Computed values

1. ScHfZr3C4Sb (P6_3mc, no. 186), compare: mixture: BEEF-vdW against the same mixture relaxed again formation energy from competing phases (BEEF-vdW) 45 meV atom⁻¹